First-principles data

## trigonal CaAlSiH (P3m1)
HSE06 results
calculated direct band gap: 1.69 eV

## orthorhombic Cs₅IBr₄ (Immm)
HSE06 results
calculated direct band gap: 5.04 eV
calculated band gap in the presence of spin-orbit coupling: 4.77 eV
calculated minimum direct band gap with spin-orbit coupling: 4.77 eV

## triclinic Ni₂FeGeO₆ (P1)
HSE06 results
calculated direct band gap: 2.06 eV

## monoclinic Li₃Cr₂VO₆ (C2/m)
HSE06 results
calculated direct band gap: 3.16 eV

## tetragonal (H₅O₂)₂(SO₄) (P4̄2₁c)
HSE06 results
calculated direct band gap: 7.55 eV
calculated band gap in the presence of spin-orbit coupling: 7.52 eV

## orthorhombic Rb₃VTe₂S₂ (Fmm2)
r2SCAN+rVV10 results
calculated direct band gap: 1.15 eV
calculated band gap in the presence of spin-orbit coupling: 1.09 eV

## trigonal Li₂BaCaAs₂ (P3̄m1)
HSE06 results
calculated direct band gap: 1.59 eV
calculated band gap in the presence of spin-orbit coupling: 1.18 eV

## orthorhombic Ag₃CoF₆ (Immm)
HSE06 results
calculated direct band gap: 3.14 eV
calculated band gap in the presence of spin-orbit coupling: 2.55 eV

## orthorhombic Cr₂SnTeO₈ (Cmmm)
HSE06 results
calculated direct band gap: 2.80 eV
calculated band gap in the presence of spin-orbit coupling: 2.75 eV

## ThSe2 (Pnma)
HSE06 results
calculated direct band gap: 1.23 eV

## monoclinic RbK₃Zn₂Sn₂ (Pm)
HSE06 results
calculated direct band gap: 0.96 eV
calculated band gap in the presence of spin-orbit coupling: 0.65 eV
calculated minimum direct band gap with spin-orbit coupling: 0.97 eV

## monoclinic TlNpPuO₆ (C2/m)
r2SCAN+U results
calculated direct band gap: 1.35 eV
calculated band gap in the presence of spin-orbit coupling: 1.23 eV